Simulation summary

Task: estimate the a calculation of the electrons' pair interaction (RPA screening on LDA's bands) result for HfNi$_{4}$Pd (F$\bar{4}$3m, cubic).
Answer: screened Coulomb repulsion μ 0.45

Q: What does a calculation of the electrons' pair interaction (RPA screening on LDA's bands) give for Sc$_{3}$Se$_{2}$S$_{2}$ (C2/m, monoclinic)?
A: The screened Coulomb repulsion μ is 0.25.